1. stannite-type Cu2CdSnS4, Si_{S}, on 1 of 16 sublattice sites: r2SCAN substitution energy E_sub 2.88 eV
2. ScSiTe3 (space group P-31m), at 300 K: r2SCAN+rVV10 a-axis phonon thermal conductivity κ_ph 6.6 W/(m K), κ_lat (b axis) 6.6 W/(m K), κ_L along c 1.3 W/(m K)
3. K2Fe2Cl7 (space group C2/m): r2SCAN+U+rVV10 energy above the convex hull 98 meV per atom, crystal density 2.11 g/cc
4. C1 Co2 P2 Sr2 (space group C2/m): r2SCAN modulus of rigidity 50.6 GPa, tensile modulus 125 GPa, lateral contraction ratio ν 0.23, crystal density 5.00 g/cc, inverse volume compressibility 77.1 GPa, universal anisotropy factor A_U 0.63
5. FeAsS (space group P21/c), S vacancy: r2SCAN with HSE06 band edges E(+/0) - E_VBM 0.60 eV, E_CBM - E(+/0) 0.68 eV, E(0/−) - E_VBM 0.75 eV, E_CBM - E(0/−) 0.53 eV, E(−/2−) - E_VBM 1.19 eV, E_CBM - E(−/2−) 0.10 eV
6. O2 Sc2 Te1 (space group P-3m1): PBEsol mean density of states in a window of roughly ±0.2 eV centred on E_F 0.130 states/eV per atom, isotropic shear modulus μ (Hill approximation) 62.39 GPa, polycrystalline Young's modulus (Hill) 159.6 GPa, second-order elastic constant C11 191.8 GPa, second-order elastic constant C12 85.12 GPa, second-order elastic constant C13 80.86 GPa
7. Au9 Sn1 (space group C2/m): r2SCAN volume per atom 18.1 Å3/atom
8. B1 In1 Pd1 Rh2 (space group P4/mmm): r2SCAN In-site V_zz -2.96 ×10²¹ V/m², EFG asymmetry parameter η at the In site 0.00, magnitude of the In quadrupole coupling constant 55.3 MHz, highest In NQR frequency 9.22 MHz, B-site V_zz 0.45 ×10²¹ V/m², EFG asymmetry parameter η at the B site 0.00
9. C1 Mn1 Na2 O7 Si1 (space group P2_1/m): r2SCAN+U enthalpy of formation -2.18 eV/atom
10. In2 Mg3 Pt3 (space group P6_3/mcm): r2SCAN enthalpy of formation -0.63 eV/atom
11. Ge1 Si1 (space group P6_3mc), -0.5% equibiaxial strain in (10-10): LDA lowest ω_opt(Γ) (< 0 if imaginary) 63.85 1/cm
12. Na3GaB4O9 (space group P21/m), at 600 K: r2SCAN lattice thermal conductivity κ_L of an individual 100 nm crystallite along the a axis 1.1 W/(m K), κ_L along b in a single 100 nm grain 1.8 W/(m K), phonon thermal conductivity in the c direction inside one 100 nm grain 1.8 W/(m K)
13. β-CdP2 (space group P43212), Si on P's site, site 8b at 0.19 0.71 0.43: DD-RSH-CAM E(+/0) - E_VBM 0.28 eV, E_CBM - E(+/0) 1.92 eV, E(0/−) - E_VBM 0.82 eV, E_CBM - E(0/−) 1.38 eV
14. Mn1 Sn1 Sr1 (space group P4/nmm): r2SCAN energy above the convex hull 0.0 meV per atom, atomization energy per atom 3.30 eV/atom, crystal density 5.15 g/cc, ΔE_f with SOC -0.544 eV/atom
15. half-Heusler ScPdSb (111) surface, top layer Sc, then Pd, from the bulk band edges: r2SCAN E_vac − E_CBM 3.00 eV
16. sulvanite Cu3NbTe4 (100) surface: r2SCAN+rVV10 (remark: may be polar) γ_surf 0.68 J/m^2